Calculated properties

formula & symmetry & system & experimental value & method & remark & result \\
\hline
orthorhombic YHf₃Ir₂ & Fmm2 & - & - & r²SCAN & - & shear modulus 39 GPa; Young's modulus E 106 GPa \\
tetragonal Cu₂CdSiTe₄ & I4̄2m & using the Cu₂ZnSiTe₄ cell parameters & - & HSE06 & - & calculated E_gap 1.4 eV \\
Nb14WMo & Cmmm & - & - & r²SCAN & - & Drude plasma frequency 6.49 eV; Fermi velocity v_F (rms) 4.86 ×10⁵ m/s; ρ_0λ product 6.16 ×10⁻¹⁶ Ω m²; lowest free-carrier plasma energy 5.60 eV; Drude plasma energy (maximum over directions) 7.66 eV; figure of merit ρλ along the optimal transport axis 4.48 ×10⁻¹⁶ Ω m² \\
trigonal Al₂Mo₄O₉ & P3̄ & - & - & r2SCAN+U & - & maximum local magnetic moment 1.70 Bohr magnetons; magnetic polarization J 0.00 T; magnetic energy difference ΔE = E_other − E_FM (lowest-energy other order) -370 meV per magnetic atom \\
cubic Ca₆TiO₈ & Fm3̄m & hole-type charge carriers & - & HSE06+SOC & - & thermopower S with 1e+18 carriers/cm³ at 600 K 811 uV/K; thermopower S with 1e+19 carriers/cm³ at 600 K 613 uV/K; thermopower S with 1e+20 carriers/cm³ at 600 K 416 uV/K; thermopower S with 1e+21 carriers/cm³ at 600 K 225 uV/K \\
monoclinic PtGeO₄ & C2/m & temperature: 600 K & - & r2SCAN+rVV10 & - & intragranular κ_lat along the a axis (grain size 100 nm) 5.5 W/mK; κ_L along b in a single 100 nm grain 26 W/mK; intragrain lattice thermal conductivity along c for a grain size of 100 nm 18 W/mK \\
tetragonal GeVO₄ & I4̄ & - & - & r2SCAN+U & - & bulk modulus divided by modulus of rigidity 1.56; v_l 3.46 km s⁻¹; transverse wave speed c_T 2.04 km s⁻¹; mean acoustic wave velocity 2.26 km s⁻¹; T_D 257 K; κ_L,min 0.61 W/mK \\
tetragonal NaGdPd₂F₈ & I422 & - & - & r²SCAN & - & conduction-band effective mass parallel to the ab plane 3.1 m_0; m_e*[001] 1.1 m_0 \\
cubic Nb₃VFe₄Sb₄ & P4̄3m & - & - & PBEsol & - & incompressibility 181 GPa \\
Mn3Ba on amorphous Al2O3 & - & - & - & r²SCAN & a learned potential made the glass; this method failed a lab check: effective work function on HfO₂ & effective metal work function 3.30 eV \\
tetragonal AgZn₂AlTe₄ & I4̄2m & missing Te atom & - & DD-RSH-CAM & - & (0/2+) transition level above the valence band 0.69 eV; (0/2+) transition level below the conduction band 1.82 eV; (-/0) acceptor level above the valence band 1.80 eV; (-/0) acceptor level below the conduction band 0.70 eV; (2-/-) double acceptor level above the valence band 1.84 eV; (2-/-) double acceptor level below the conduction band 0.66 eV \\
triclinic Ni₈GeSi₇ & P1̄ & (101̄) facet, ISPIN = 1 & - & r²SCAN & - & E_vac − E_F 4.6 eV \\
MgCrN2 & Pna21 & - & - & r²SCAN & - & calculated VBM-to-CBM gap of the insulating spin channel 2.84 eV \\
Mn3Al2Si3O12 & Ia-3d & - & formation enthalpy -5693.6 kJ/mol (spessartine, 298 K) & HSEsol & - & ΔE_f -2.8 eV atom⁻¹ \\
Na2TlCrBr6 & R3 & - & - & r2SCAN+U+rVV10 shifted to the HSE06 gap & - & n_⊥c (λ = 589 nm) 2.13; n_c(589 nm) 2.15 \\
hexagonal Xe & P6₃/mmc & biaxially strained by -2.4% in the (0001) plane & - & rVV10 & - & V/N 52 Å³ per atom \\
rhombohedral Ba₂SeTe & R3̄m & - & - & r²SCAN & - & calculated E_gap 2.1 eV \\
black orthorhombic CsPbI₃ & - & [100] axis strained uniaxially by -1.6% & - & PBEsol & - & lowest Γ-point phonon frequency excluding acoustic modes (imaginary reported as negative) 16.88 cm⁻¹ \\
tetragonal (XeF₂)(IF₅) & I4/m & - & - & r2SCAN+rVV10 & - & magnetic moment 0.0 Bohr magnetons per atom \\
trigonal Sc₆C₂S & P3̄1m & - & - & r²SCAN & - & imaginary part of the interband dielectric function at 3 eV 7.4; imaginary part of the interband dielectric function at 5 eV 5.7 \\
tetragonal Y₂RhAl₄Ge₂ & I4/mmm & - & - & r²SCAN & - & elastic stiffness C11 197 GPa; elastic stiffness C12 43.2 GPa; elastic stiffness C13 48.5 GPa; elastic stiffness C33 208 GPa; elastic stiffness C44 59.4 GPa; elastic stiffness C66 56.3 GPa \\
orthorhombic Sr₂ScGeSe₅ & Cmc2₁ & - & - & r2SCAN+rVV10 & - & average QTAIM charge of Sr 1.53 e; average QTAIM charge of Sc 1.80 e; average QTAIM charge of Ge 0.81 e; average QTAIM charge of Se -1.14 e \\
monoclinic Sc₆Pt₅Ga & P2/m & - & - & r²SCAN & - & V/N 18 Å³ per atom \\
Pt3Rh2Al & Cmmm & - & - & r²SCAN & - & incompressibility 251 GPa \\
Sr2(CN2)F2 & P-3m1 & - & - & r²SCAN & - & incompressibility 67 GPa \\
B-type Dy₂O₃ & - & missing Dy atom, 4i site at (0.19, 0, 0.14) & - & r2SCAN with HSE06 band edges & - & emission FWHM at 300 K for electron capture in charge state -2 0.70 eV \\
Pb3Zn2Te5 & R3m & - & - & r2SCAN+rVV10+SOC & - & V/N 33 Å³ per atom \\
rhombohedral CsBrO₃ & R3m & - & - & r²SCAN & signs depend on the cell's orientation & NLO coefficient d33 1.31 pm/V; NLO coefficient d31 0.71 pm/V; NLO coefficient d22 -0.11 pm/V \\
I4̄2d CdSiAs₂(101) on a P6₃/mmc InGaO₃(112̄0) substrate & - & - & - & r2SCAN+rVV10 & - & work of separation 0.68 J/m²; shortest film–substrate distance 1.87 angstrom; interfacial dipole 0.67 eV \\
orthorhombic Ti₁₂ZnSn₃ & Pmmm & - & - & r²SCAN & - & 5p orbital population per Sn atom (occupied states) 3.4; tin 5p band centre (filled states only, Fermi level at zero) -3.12 eV \\
rhombohedral Li₃SrOsN₃ & R3̄ & - & - & r²SCAN & - & conduction-band effective mass 2.00 m_0 \\
tetragonal Ag₂MgSiTe₄ & I4̄2m & Si antisite on the Mg site & - & r2SCAN+rVV10 with HSE06 band edges & further charges may be stable & E_ZPL (electron capture, initial charge +1) 1.01 eV; structural relaxation energy after a defect of charge +1 captures an electron 0.38 eV; avg. phonon energy (e⁻ capture at q = +1) 20 meV; lower bound to the Huang-Rhys S factor for electron capture at a centre in charge state +1 19.3; classical CC-diagram barrier to nonradiative electron trapping by a defect of charge +1 0.27 eV; emission peak energy for radiative electron capture in charge state +1 0.63 eV \\